Calculated properties

When CsNaSe (P4/nmm) is calculated with r2SCAN+rVV10, the Cs-projected ⟨ωph⟩ is 55 cm⁻¹, the Na-projected ⟨ωph⟩ is 165 cm⁻¹ and the Se-projected ⟨ωph⟩ is 100 cm⁻¹. When KFeH₄P₄O₁₄ (P1̄) is calculated with r2SCAN+U+rVV10, the K-projected ⟨ωph⟩ is 124 cm⁻¹, the Fe-projected ⟨ωph⟩ is 258 cm⁻¹, the H-projected ⟨ωph⟩ is 1552 cm⁻¹, the P-projected ⟨ωph⟩ is 637 cm⁻¹ and the O-projected ⟨ωph⟩ is 523 cm⁻¹. We ran DFT-r2SCAN on Na₂CS₃ (sodium trithiocarbonate) (C2/c) and found that its Na-projected ⟨ωph⟩ is 137 cm⁻¹, its C-projected ⟨ωph⟩ is 683 cm⁻¹ and its S-projected ⟨ωph⟩ is 231 cm⁻¹. When Ag₃TaSe₄ (P4̄3m) is calculated with r2SCAN+rVV10, the Ag-projected ⟨ωph⟩ is 90 cm⁻¹, the Ta-projected ⟨ωph⟩ is 148 cm⁻¹ and the Se-projected ⟨ωph⟩ is 160 cm⁻¹.